Calculated properties

At the r2SCAN level, Ag3O (P-31m) shows a volume of the conventional unit cell (8 atoms) of 121.9 Å³ and a volume per atom of 15.24 Å³. At the PBE level, LuNaO₂ (I4₁/amd, tetragonal) shows a volume of the unit cell of 206.4 Å³, a number of atoms in the cell of 16 and a volume per atom of 12.90 Å³. At the PBE level, AlYO₃ (R3̄c, rhombohedral) shows a unit-cell volume (hexagonal axes) of 311.0 Å³ and a number of atoms in the cell of 30. According to PET-MAD-S 1.6 (machine-learned potential), ZnHg₂STe₂ (P3m1, trigonal) has a cell volume of 179.1 Å³, a number of formula units Z of 1 and a volume per atom of 29.85 Å³. At the rev-vdW-DF2 level, MoO₃-II (P2₁/m, monoclinic) shows a unit cell volume of 102.1 Å³, a number of formula units Z of 2 and a volume per atom of 12.76 Å³. At the MS2 level, lacunar spinel Nb₄GaS₈ shows a unit cell volume (Z = 4) of 1003 Å³. According to PBEsol, Sn₂CaTe₃ (P3̄m1, trigonal) has a cell volume V (Z = 1) of 188.7 Å³. At the MACE-MPA-0 (machine-learned potential) level, HfZr₆GeO₁₆ (C2, monoclinic) shows a volume of the conventional unit cell of 556.4 Å³ and a number of formula units Z of 2. At the PET-OMat-S (machine-learned potential) level, Nb shows a cell volume (2 atoms) of 36.58 Å³ and a volume per atom of 18.29 Å³. At the r²SCAN+rVV10 level, Pb₂₆SiS₂₇ (R3m, rhombohedral) shows a cell volume V (hexagonal axes) of 4244 Å³ and a number of atoms in the cell of 162. According to SevenNet-l3i5+D3(BJ) (machine-learned potential), SnRbCsF₆ (P3m1, trigonal) has a unit cell volume (Z = 1) of 167.4 Å³ and a volume per atom of 18.60 Å³. At the HSE06 level, YRhCoP2 (I-4m2) (remark: not the ground state) shows a unit cell volume of 148.8 Å³ and a number of formula units Z of 2.